DFT results

[PBEsol+DMFT] orthorhombic Mn2CoFe3 (Cmmm): electronic heat capacity coefficient γ = 40.302 mJ/(mol K²)
[r2SCAN+rVV10] HgIn4Te3 (Pmn21): energy above hull = 115 meV/atom, cohesive energy = 2.58 eV/atom, states at Fermi level = 0.006 per eV per atom, unenhanced Sommerfeld coefficient = 0.112 mJ/(mol K²), density = 5.81 g/cm³, formation energy with spin-orbit coupling = -0.230 eV/atom